Computed values

1. Hf1 Mn3 (P3m1): r²SCAN largest on-site spin moment (sphere-integrated) 3.97 μB
2. Ga1 N1 O1 Zn1 (Pca2$_{1}$): r²SCAN electron band mass 0.20 mₑ
3. Ge1 Ni1 S3 (C2/m): r²SCAN+rVV10 elastic modulus c$_{44}$ 22.8 GPa, elastic modulus c$_{55}$ 6.6 GPa, elastic modulus c$_{66}$ 9.3 GPa, elastic modulus c$_{15}$ 2.1 GPa, elastic modulus c$_{25}$ -2.2 GPa, elastic modulus c$_{35}$ -3.1 GPa
4. C4 Cd1 Mg3 O12 (R32): r²SCAN E$_{form}$ -2.03 eV per atom
5. In1 Ru2 Ta1 (Fm$\bar{3}$m), temperature: 300, mass of: Ta, mass: 92.9: Boltzmann equation in PET-MAD, on a structure that the potential relaxed and DFT didn't, with Ta's mass set to 92.9 (remark: without scattering by electrons) direction-averaged lattice thermal conductivity κ$_{lat}$ at 300 K from the phonon BTE with a machine learning potential and one element's atomic mass altered 23.38 W/mK, lattice thermal conductivity along the most conductive direction at 300 K from the Boltzmann transport equation (machine-learned potential, atomic mass of one element changed) 23.38 W/mK, lattice thermal conductivity along the least conductive direction at 300 K (BTE, machine-learned potential, atomic mass of one element changed) 23.38 W/mK, ratio of maximum to minimum directional lattice thermal conductivity at 300 K from the Boltzmann transport equation with a machine learning potential and a modified atomic mass for one element 1.00, average isotopically pure lattice thermal conductivity at 300 K (BTE, machine-learning potential, atomic mass of one element changed) 27.25 W/mK, a-axis lattice thermal conductivity at 300 K (BTE, machine-learned potential, atomic mass of one element modified) 23.38 W/mK
6. Mn2Pd5Au5 (C2/m), (31-3) surface: r²SCAN work function Φ 4.94 eV
7. Ba1 C1 Fe1 (P4/nmm): r²SCAN+rVV10 bare intraband plasma frequency ħω_p 2.12 eV, minimum Drude plasma frequency over polarization directions 1.42 eV, lowest plasmon excitation energy 9.79 eV, solar absorptivity of the opaque material 56 %, daylight transmission at 10 nm thickness 40 %, width of the photon-energy range with hyperbolic dispersion 0.00 eV
8. Al2 Ca1 Pt1 (Cmcm): the RPA on formation and cohesion (on r²SCAN's orbitals) RPA formation energy -0.86 eV per atom, cohesive energy E$_{coh}$ from ACFDT-RPA 4.26 eV per atom
9. Hf3TiRh2 (P4/mmm): r²SCAN atomic volume 18.0 A^3/atom
10. C$_{13}$H$_{13}$NO$_{3}$S (P2$_{1}$): r²SCAN+rVV10 hole effective mass along [010] 7.2 mₑ, effective mass of holes in the a direction 11 mₑ
11. Ag3 Cs1 Ho2 Te5 (Cmcm), at T = 300 K: r²SCAN+rVV10 grain-interior phonon thermal conductivity parallel to a at 100 nm grain size 0.73 W/mK, lattice thermal conductivity along the b axis within a single 100 nm grain 0.43 W/mK, κ$_{L}$ ∥ c (within one 100 nm grain) 0.55 W/mK
12. C$_{10}$H$_{6}$CoN$_{6}$NaO$_{8}$ (P$\bar{1}$): r²SCAN+rVV10 vibrational free energy at 50 K 164 meV atom⁻¹, vibrational free energy at 100 K 162 meV atom⁻¹, vibrational free energy at 200 K 156 meV atom⁻¹, vibrational free energy at 298 K 146 meV atom⁻¹, vibrational free energy at 600 K 90 meV atom⁻¹, vibrational free energy at 1000 K -25 meV atom⁻¹
13. GaAlCrF6 (C2): r²SCAN+U gallium electric field gradient (V$_{zz}$) 2.73 ×10²¹ V/m², EFG asymmetry (Ga) 0.02, unsigned quadrupole coupling constant (QCC) of Ga 11.3 MHz, highest Ga NQR frequency 5.64 MHz, aluminum electric field gradient (V$_{zz}$) 0.42 ×10²¹ V/m², EFG asymmetry (Al) 0.22
14. N2 O3 Zr3 (Cmcm), H interstitial, growth conditions most conducive to defect formation: r²SCAN with HSE06 band edges (remark: further charges may be stable) formation energy (charge +1, Fermi level at VBM) -1.38 eV, formation energy (charge -1, Fermi level at VBM) 4.22 eV
15. C16H16O5S (P-1), Cl on O's site, site 2i at 0.1 0.23 0.45: r²SCAN+rVV10 with HSE06 band edges (remark: further charges may be stable) ZPL energy for electron capture by the +1 charge state 2.74 eV, reorganization energy for electron capture by the q = +1 defect 0.32 eV, mean energy of the phonons coupled to electron capture by a center of charge +1 101 meV, emission peak energy for radiative electron capture in charge state +1 2.42 eV, PL FWHM (300 K, electron capture, initial charge +1) 0.43 eV
16. Ba2Zn2ClF7 (P21/m): r²SCAN (remark: without LO-TO splitting) highest phonon wavenumber at q = 0 (without LO–TO splitting) 498 cm-1
17. C$_{26}$H$_{24}$Cl$_{6}$N$_{2}$O$_{2}$Pt (P$\bar{1}$): r²SCAN+rVV10 effective mass of holes at an angle of 14° to [1$\bar{1}$1] 5.2 mₑ, effective mass of holes at an angle of 11° to [1$\bar{1}$$\bar{1}$] 12 mₑ, effective mass of holes at an angle of 20° to [110] 23 mₑ
18. Ga2GeO5 (Cmcm), holes: r²SCAN + spin-orbit coupling S at carrier concentration 1e+18 cm⁻³ and T = 600 K 758 uV/K, S at carrier concentration 1e+19 cm⁻³ and T = 600 K 560 uV/K, S at carrier concentration 1e+20 cm⁻³ and T = 600 K 363 uV/K, S at carrier concentration 1e+21 cm⁻³ and T = 600 K 179 uV/K
19. S2 Se1 Sr6 Te3 (C2/m): r²SCAN+rVV10 theoretical smallest valence-to-conduction band separation at the same k-point 2.59 eV, theoretical fundamental gap including spin–orbit effects 1.79 eV
20. HfZrO4 (Pc), Al on Hf's site next to a vacancy of O, an ordered alloy: HSE (remark: shallow levels aren't counted) upper limit of the stable charge-state range 2 e, lowest charge at which the defect is stable -3 e
21. In1 Lu2 O6 Sn3 (C2/m), -3% biaxial strain in (010), no Poisson relaxation: HSEsol+SOC electronic density of states near the Fermi level (within about 0.4 eV) 0.108 states/eV per atom, E(ε) − E(0) 29.90 meV atom⁻¹, mean biaxial stress (tension positive) -10.88 GPa
22. Bi2Se2S (Pnma), Se on S's site, in the growth that favours it most: r²SCAN+rVV10 with HSE06 band edges (remark: further charges may be stable) ΔH$_{f}$ (E$_{F}$ = E$_{VBM}$ + E$_{g}$/2) 0.03 eV
23. Co2 Fe1 Ga4 (I4/mmm): SevenNet-l3i5 (machine-learned potential) Γ-point frequency of the computational cell's topmost phonon branch 291.4 cm-1
24. CuAlP2Se6 (R3): vdW-DF-cx net magnetization 0.00 μ_B/atom